Computed values

Formula	Space group	Theory	Net magnetic moment [μB per formula unit]
Co1 Cu1 Ni1	#129	SCAN+rVV10	2.35